Computed values

strontium tin oxide (Sr4SnO6) in #167 by r2SCAN meta-GGA => Cv (T = 50 K) 48 J/(mol K), Cv (T = 100 K) 119 J/(mol K), Cv (T = 200 K) 199 J/(mol K), Cv (T = 298 K) 233 J/(mol K), Cv (T = 600 K) 263 J/(mol K), Cv (T = 1000 K) 271 J/(mol K)
Cd1 In1 P1 S1 in #160 by r²SCAN+rVV10 => Cv (T = 50 K) 32.4 J/(mol K), Cv (T = 100 K) 56.8 J/(mol K), Cv (T = 200 K) 82.8 J/(mol K), Cv (T = 298 K) 91.2 J/(mol K), Cv (T = 600 K) 97.6 J/(mol K), Cv (T = 1000 K) 98.8 J/(mol K)
yavapaiite-type BaGe(PO4)2 by r2SCAN meta-GGA => Cv (T = 50 K) 31 J/(mol K), Cv (T = 100 K) 78 J/(mol K), Cv (T = 200 K) 150 J/(mol K), Cv (T = 298 K) 194 J/(mol K), Cv (T = 600 K) 258 J/(mol K), Cv (T = 1000 K) 282 J/(mol K)
maricite NaFePO4 by r²SCAN+U => Cv (T = 50 K) 19.6 J/(mol K), Cv (T = 100 K) 56.7 J/(mol K), Cv (T = 200 K) 99.4 J/(mol K), Cv (T = 298 K) 123.2 J/(mol K), Cv (T = 600 K) 154.7 J/(mol K), Cv (T = 1000 K) 166.6 J/(mol K)
As1 I1 Se1 in #14 by r²SCAN+rVV10 => Cv (T = 50 K) 36.6 J/(mol K), Cv (T = 100 K) 57.0 J/(mol K), Cv (T = 200 K) 69.0 J/(mol K), Cv (T = 298 K) 72.0 J/(mol K), Cv (T = 600 K) 74.1 J/(mol K), Cv (T = 1000 K) 74.7 J/(mol K)
ZnCr2Se4 in Fd-3m by r2SCAN meta-GGA => Cv (T = 50 K) 42.7 J/(mol K), Cv (T = 100 K) 104.3 J/(mol K), Cv (T = 200 K) 150.5 J/(mol K), Cv (T = 298 K) 163.1 J/(mol K), Cv (T = 600 K) 171.5 J/(mol K), Cv (T = 1000 K) 173.6 J/(mol K)
Na2H2P2O6·6H2O in #15 by r²SCAN+rVV10 => Cv (T = 50 K) 66 J/(mol K), Cv (T = 100 K) 168 J/(mol K), Cv (T = 200 K) 297 J/(mol K), Cv (T = 298 K) 381 J/(mol K), Cv (T = 600 K) 522 J/(mol K), Cv (T = 1000 K) 603 J/(mol K)
Zn2Sn2As3N in C2 by r2SCAN meta-GGA => Cv (T = 50 K) 57.6 J/(mol K), Cv (T = 100 K) 116.8 J/(mol K), Cv (T = 200 K) 164.8 J/(mol K), Cv (T = 298 K) 181.6 J/(mol K), Cv (T = 600 K) 194.4 J/(mol K), Cv (T = 1000 K) 197.6 J/(mol K)
MgHgTe2 in I-42d by r²SCAN+rVV10 => Cv (T = 50 K) 49.6 J/(mol K), Cv (T = 100 K) 74.8 J/(mol K), Cv (T = 200 K) 91.6 J/(mol K), Cv (T = 298 K) 95.6 J/(mol K), Cv (T = 600 K) 98.8 J/(mol K), Cv (T = 1000 K) 99.2 J/(mol K)
Ag1 O8 Sc1 Te2 in #65 by r2SCAN meta-GGA => Cv (T = 50 K) 40 J/(mol K), Cv (T = 100 K) 97 J/(mol K), Cv (T = 200 K) 185 J/(mol K), Cv (T = 298 K) 232 J/(mol K), Cv (T = 600 K) 278 J/(mol K), Cv (T = 1000 K) 292 J/(mol K)
Cu1 Li2 O7 P2 in #15 by r2SCAN meta-GGA => Cv (T = 50 K) 29 J/(mol K), Cv (T = 100 K) 71 J/(mol K), Cv (T = 200 K) 145 J/(mol K), Cv (T = 298 K) 192 J/(mol K), Cv (T = 600 K) 258 J/(mol K), Cv (T = 1000 K) 282 J/(mol K)
Na4Sn2Si3O12 in R-3c by r2SCAN meta-GGA => Cv (T = 50 K) 69 J/(mol K), Cv (T = 100 K) 174 J/(mol K), Cv (T = 200 K) 307 J/(mol K), Cv (T = 298 K) 378 J/(mol K), Cv (T = 600 K) 470 J/(mol K), Cv (T = 1000 K) 502 J/(mol K)
silver cadmium aluminum telluride (AgCd2AlTe4) in #121 by r²SCAN+rVV10 => Cv (T = 50 K) 98.4 J/(mol K), Cv (T = 100 K) 151.2 J/(mol K), Cv (T = 200 K) 183.2 J/(mol K), Cv (T = 298 K) 192.0 J/(mol K), Cv (T = 600 K) 197.6 J/(mol K), Cv (T = 1000 K) 198.4 J/(mol K)
X2-Er2SiO5 in C2/c by r2SCAN meta-GGA => Cv (T = 50 K) 25.6 J/(mol K), Cv (T = 100 K) 63.2 J/(mol K), Cv (T = 200 K) 114.4 J/(mol K), Cv (T = 298 K) 144.0 J/(mol K), Cv (T = 600 K) 180.0 J/(mol K), Cv (T = 1000 K) 192.0 J/(mol K)
lithium uranium oxide (Li4UO5) in #87 by r2SCAN meta-GGA => Cv (T = 50 K) 21 J/(mol K), Cv (T = 100 K) 76 J/(mol K), Cv (T = 200 K) 158 J/(mol K), Cv (T = 298 K) 197 J/(mol K), Cv (T = 600 K) 234 J/(mol K), Cv (T = 1000 K) 244 J/(mol K)
O7 Se1 Te2 in #31 by r²SCAN+rVV10 => Cv (T = 50 K) 40 J/(mol K), Cv (T = 100 K) 89 J/(mol K), Cv (T = 200 K) 152 J/(mol K), Cv (T = 298 K) 187 J/(mol K), Cv (T = 600 K) 228 J/(mol K), Cv (T = 1000 K) 241 J/(mol K)
magnesium zinc tungsten nitride (MgZn2WN4) in #121 by r2SCAN meta-GGA => Cv (T = 50 K) 24.0 J/(mol K), Cv (T = 100 K) 62.4 J/(mol K), Cv (T = 200 K) 115.2 J/(mol K), Cv (T = 298 K) 146.4 J/(mol K), Cv (T = 600 K) 182.4 J/(mol K), Cv (T = 1000 K) 192.8 J/(mol K)
plumboselite (Pb3O2(SeO3)) in #36 by r²SCAN+rVV10 => Cv (T = 50 K) 68.4 J/(mol K), Cv (T = 100 K) 113.4 J/(mol K), Cv (T = 200 K) 162.9 J/(mol K), Cv (T = 298 K) 187.2 J/(mol K), Cv (T = 600 K) 212.4 J/(mol K), Cv (T = 1000 K) 219.6 J/(mol K)
Cu2NiSiO5 in C2/m by r²SCAN+U => Cv (T = 50 K) 21.6 J/(mol K), Cv (T = 100 K) 64.8 J/(mol K), Cv (T = 200 K) 126.9 J/(mol K), Cv (T = 298 K) 162.0 J/(mol K), Cv (T = 600 K) 203.4 J/(mol K), Cv (T = 1000 K) 216.0 J/(mol K)
Ca3 Na2 O10 Si3 in #15 by r2SCAN meta-GGA => Cv (T = 50 K) 38 J/(mol K), Cv (T = 100 K) 130 J/(mol K), Cv (T = 200 K) 252 J/(mol K), Cv (T = 298 K) 319 J/(mol K), Cv (T = 600 K) 401 J/(mol K), Cv (T = 1000 K) 430 J/(mol K)
GaC4N2H4Cl3 in #15 by r²SCAN+rVV10 => Cv (T = 50 K) 52 J/(mol K), Cv (T = 100 K) 95 J/(mol K), Cv (T = 200 K) 143 J/(mol K), Cv (T = 298 K) 176 J/(mol K), Cv (T = 600 K) 248 J/(mol K), Cv (T = 1000 K) 291 J/(mol K)
AgCuCdSiSe4 in I-4 by r2SCAN meta-GGA => Cv (T = 50 K) 79.2 J/(mol K), Cv (T = 100 K) 135.2 J/(mol K), Cv (T = 200 K) 175.2 J/(mol K), Cv (T = 298 K) 187.2 J/(mol K), Cv (T = 600 K) 196.0 J/(mol K), Cv (T = 1000 K) 198.4 J/(mol K)
BIBO (BiB3O6) by r2SCAN meta-GGA => Cv (T = 50 K) 27 J/(mol K), Cv (T = 100 K) 59 J/(mol K), Cv (T = 200 K) 105 J/(mol K), Cv (T = 298 K) 141 J/(mol K), Cv (T = 600 K) 202 J/(mol K), Cv (T = 1000 K) 229 J/(mol K); vs experiment: heat capacity 169 J/(mol K) (323 K)
calcium vanadium oxide (Ca2VO4) in #122 by r²SCAN+U => Cv (T = 50 K) 18.2 J/(mol K), Cv (T = 100 K) 57.4 J/(mol K), Cv (T = 200 K) 110.6 J/(mol K), Cv (T = 298 K) 136.5 J/(mol K), Cv (T = 600 K) 162.4 J/(mol K), Cv (T = 1000 K) 170.1 J/(mol K)
rock-salt ScN by r2SCAN meta-GGA => Cv (T = 50 K) 1.6 J/(mol K), Cv (T = 100 K) 10.2 J/(mol K), Cv (T = 200 K) 28.2 J/(mol K), Cv (T = 298 K) 37.4 J/(mol K), Cv (T = 600 K) 46.2 J/(mol K), Cv (T = 1000 K) 48.6 J/(mol K); vs experiment: heat capacity 37.1 J/(mol K) (298.15 K)
rubidium platinum sulfide (Rb2Pt3S4) in #69 by r²SCAN+rVV10 => Cv (T = 50 K) 85.5 J/(mol K), Cv (T = 100 K) 138.6 J/(mol K), Cv (T = 200 K) 189.9 J/(mol K), Cv (T = 298 K) 207.0 J/(mol K), Cv (T = 600 K) 219.6 J/(mol K), Cv (T = 1000 K) 223.2 J/(mol K)
zinc indium tin oxide (ZnIn2SnO6) in #146 by r2SCAN meta-GGA => Cv (T = 50 K) 31 J/(mol K), Cv (T = 100 K) 82 J/(mol K), Cv (T = 200 K) 157 J/(mol K), Cv (T = 298 K) 196 J/(mol K), Cv (T = 600 K) 234 J/(mol K), Cv (T = 1000 K) 243 J/(mol K)
cesium protactinium fluoride (Cs2PaF7) in #15 by r2SCAN meta-GGA => Cv (T = 50 K) 78 J/(mol K), Cv (T = 100 K) 138 J/(mol K), Cv (T = 200 K) 200 J/(mol K), Cv (T = 298 K) 224 J/(mol K), Cv (T = 600 K) 242 J/(mol K), Cv (T = 1000 K) 247 J/(mol K)
Cl4 Cs2 O2 U1 in #12 by r²SCAN+rVV10 => Cv (T = 50 K) 99.0 J/(mol K), Cv (T = 100 K) 153.9 J/(mol K), Cv (T = 200 K) 190.8 J/(mol K), Cv (T = 298 K) 203.4 J/(mol K), Cv (T = 600 K) 216.9 J/(mol K), Cv (T = 1000 K) 221.4 J/(mol K)
KP in P212121 by r²SCAN+rVV10 => Cv (T = 50 K) 15.8 J/(mol K), Cv (T = 100 K) 31.0 J/(mol K), Cv (T = 200 K) 42.6 J/(mol K), Cv (T = 298 K) 46.2 J/(mol K), Cv (T = 600 K) 49.0 J/(mol K), Cv (T = 1000 K) 49.6 J/(mol K)
Hf2 K1 O12 P3 in #167 by r2SCAN meta-GGA => Cv (T = 50 K) 65 J/(mol K), Cv (T = 100 K) 142 J/(mol K), Cv (T = 200 K) 241 J/(mol K), Cv (T = 298 K) 301 J/(mol K), Cv (T = 600 K) 389 J/(mol K), Cv (T = 1000 K) 425 J/(mol K)
chromium iridium nitride (Cr3IrN) in #221 by r2SCAN meta-GGA => Cv (T = 50 K) 24.0 J/(mol K), Cv (T = 100 K) 59.5 J/(mol K), Cv (T = 200 K) 91.0 J/(mol K), Cv (T = 298 K) 104.5 J/(mol K), Cv (T = 600 K) 118.5 J/(mol K), Cv (T = 1000 K) 122.5 J/(mol K)